DFT results

| formula | symmetry | theory | result |
|---|---|---|---|
| SnO$_{2}$ | No. 194 | DFT-r2SCAN | unit cell volume (12 atoms) 345.5 Å³ |
| NiWTi$_{2}$ | No. 123 | r2SCAN+rVV10 | unit cell volume (4 atoms) 58.25 Å³ |